DFT results

We ran r2SCAN on Y2TiAl [P1, #1] (remark: the magnetic order is undecided) and found that its largest local moment is 1.01 Bohr magnetons, its magnetisation μ0M is 0.00 T and its modulus of the electron spin polarization P(EF) is 2 %.

When CuMnAsO6 [P-31c, #163] is calculated with r²SCAN+U, the volume dependence of the magnetic moment, ∂ln m/∂ln V is 0.37 and the B is 172 GPa.

We ran r2SCAN on Na3PtH4 [Cmcm, #63] and found that its volume-normalised absorption cross-section of a small spherical particle in water over 400–700 nm is 35 μm²/μm³ and its volume-normalised absorption cross-section of a small spherical particle in water over 700–1350 nm is 5.0 μm²/μm³.

When La2Ni4Ge3Sb [P4mm] is calculated with r2SCAN, the average QTAIM atomic volume of La is 21.4 Å^3, the average QTAIM atomic volume of Ni is 14.4 Å^3, the average QTAIM atomic volume of Ge is 18.8 Å^3 and the average QTAIM atomic volume of Sb is 24.6 Å^3.

When a tin-on-bismuth substitution (Sn(Bi)) in BiI3 [P-31m, #162] (μi fixed by the host's decomposition phases) is calculated with r²SCAN+rVV10 with HSE06 band edges, the formation energy with the Fermi level at midgap is 0.54 eV.

When NiTl2F6 [P-3m1, #164] is calculated with PBEsol+DMFT, the largest long-lived d-shell local moment in the paramagnetic state is 1.617 Bohr magnetons and the largest instantaneous d-shell magnetic moment is 1.740 Bohr magnetons.

When CsHO [Cmc21, #36] ((001) plane strained biaxially by +3%, remaining dimensions unchanged) is calculated with r2SCAN, the average nearest-neighbor distance is 1.668 Å, the shortest H nearest-neighbour distance is 0.969 Å and the maximum first-shell bond length around hydrogen is 0.969 Å.

When La2NiCu [P4/mmm, #123] is calculated with r2SCAN, the volume is 23 A^3/atom.

When Sr2CdZnO2Se2 [P3m1] is calculated with r2SCAN, the r2SCAN band gap without spin-orbit coupling is 2.12 eV.

We ran r²SCAN+rVV10 and r²SCAN on AgAlSnSe4 [I-4, #82] and found that its mean polar LO phonon energy is 25 meV.

When MoCo3 [Pmmn, #59] is calculated with optPBE-vdW, the net spin moment is 0.3 μ_B/atom.

We ran r2SCAN on Sc2WFe3 [P63/mmc, #194] and found that its ħω_p is 2.55 eV, its root-mean-square Fermi velocity is 2.08 ×10⁵ m/s, its λ × ρ0 is 17.4 ×10⁻¹⁶ Ω m², its ωp,min is 2.02 eV, its maximum Drude plasma frequency is 2.78 eV and its figure of merit ρλ along the optimal transport axis is 15.3 ×10⁻¹⁶ Ω m².

When KZnCrF6 [P-31c, #163] is calculated with r²SCAN+U (remark: without LO-TO splitting), the maximum zone-center phonon frequency (no LO-TO splitting) is 587 cm⁻¹.

When Ba3Y4O9 [R32, #155] is calculated with Meep, on r²SCAN with the gap of HSE06, the extinction ratio of the wire grid at 193 nm is 12.4 dB and the wire-grid polarizer transmittance at 193 nm is 45 %.

When a mercury vacancy (V(Hg)) in AgHg2AlS4 [I-42m, #121] is calculated with r²SCAN with HSE06 band edges (remark: further charges may be stable), the (2-/-) double acceptor level above the valence band is 0.66 eV and the (2-/-) double acceptor level below the conduction band is 0.90 eV.

When the (10-14) facet of calcite-type NiCO3 (top layer O, then NiCO) is calculated with r²SCAN+U, the specific surface energy is 0.6 J m⁻².